ZnPt3Sr2 [P63/mmc, no. 194] by r2SCAN meta-GGA -> volume of the unit cell (12 atoms) 239.8 Å³
Ga3AgPt4La2 [P-4m2, no. 115] by PET-OMat-S (machine-learned potential) -> volume of the unit cell 201.5 Å³, number of atoms in the cell 10
In2Ce [Cmmm, no. 65] by GAM -> volume of the unit cell 171.2 Å³, number of formula units Z 2
Sc3AlN4 [Pmmm] by DFT (PBEsol) -> volume of the unit cell 84.42 Å³, number of formula units Z 1
GaBeCuSe3 [Cc, no. 9] by r2SCAN meta-GGA -> volume of the unit cell 483.8 Å³, number of formula units Z 4
elpasolite ScNaCs2Cl6 by PBEsol+U+D3(BJ) -> volume of the unit cell (Z = 4) 1074 Å³
MgCa2Se3 [Immm, no. 71] by PET-OMat-S (machine-learned potential) -> volume of the unit cell (Z = 2) 296.3 Å³, volume per atom 24.69 Å³
NbHf2Te6 [P-31m, no. 162] by HSE06+D3(BJ) -> volume of the unit cell 235.7 Å³, number of atoms in the cell 9